r²SCAN with HSE06 band edges predicts that P on O's site in monoclinic HfO2 (P21/c) (site 4e at 0.43 0.17 0.66, in the growth that favours it most) (remark: further charges may be stable) has an energy of defect formation with the Fermi level at the gap centre of 3.71 eV. r²SCAN+rVV10 gives MnHfSe₄ (P2/m) a shortest Mn–Se bond length of 2.52 Å and a shortest Hf–Se bond length of 2.65 Å. r2SCAN meta-GGA predicts that EuIr4In2Ge4 (I-42m) (at 300 K) has a lattice thermal conductivity along the a axis of 3.5 W m-1 K-1, a κ_lat (b axis) of 3.5 W m-1 K-1 and a κph ∥ c of 3.6 W m-1 K-1. r2SCAN meta-GGA predicts that Pt₅Zn₄Al (P4/mmm) has an ε1 at 633 nm of -5.7 and an optical dielectric constant (imaginary part, 633 nm) of 13. r2SCAN meta-GGA gives an isolated Ru solute atom in B20 CoSi (P2₁3) (remark: it replaces Co; with a chemical potential of -0.71 eV for the replaced atom) an enthalpy of dissolution of the solute from its elemental form of -0.59 eV. r2SCAN meta-GGA predicts that LaAu₃F₁₂ (R-3c) has an optical dielectric constant of 2.61, a lattice contribution to the permittivity ε_latt of 2.71, an index of refraction (n) of 1.61, a linear birefringence of 0.127, a reflectivity below the band gap of 0.055 and an electronic polarizability αe of 22.2 Å³ per formula unit. r2SCAN meta-GGA predicts that SmCu₂Sn₂ (P4/nmm) has a resistivity–mean free path product along the worst axis of 23.8 ×10⁻¹⁶ Ω m². r2SCAN meta-GGA gives Ruddlesden-Popper Sr2HfO4 (I4/mmm) a peak center of the strongest Raman line of 77 1/cm, a percent area of the most intense Raman band of 49, a Raman scattering efficiency of the most intense mode of 42 ×10⁻⁹ per cm per sr, a Raman efficiency summed over all modes of 85 ×10⁻⁹ per cm per sr and an average ion-clamped dielectric constant of 3.80. r²SCAN+rVV10 predicts that C₁₂H₁₇NO₄ (P-1) has an average atomic basin volume of carbon from Bader analysis of 8.9 Å3, an average atomic basin volume of hydrogen from Bader analysis of 6.0 Å3, an average atomic basin volume of oxygen from Bader analysis of 15.4 Å3 and an average atomic basin volume of nitrogen from Bader analysis of 7.1 Å3. HSE06 hybrid DFT gives ScSnIO6 (P312) a computed lowest direct band-gap energy E_dir of 2.700 eV. r2SCAN meta-GGA predicts that Pd₈Bi (I4/mmm) has a stiffness matrix element C11 of 244 GPa, a stiffness matrix element C12 of 103 GPa, a stiffness matrix element C13 of 153 GPa, a stiffness matrix element C33 of 190 GPa, a stiffness matrix element C44 of 56.6 GPa and a stiffness matrix element C66 of 9.5 GPa. r2SCAN meta-GGA gives CaGe(PO₄)₂ (C2/c) a phonon cutoff frequency of 1237 1/cm, a highest zone-centre LO frequency of 1237 1/cm, a phonon band center of 506 1/cm, a Debye temperature from the first moment of the phonon density of states of 971 K, a largest phonon DOS gap of 208 1/cm and a ZPE of 94.2 meV/atom.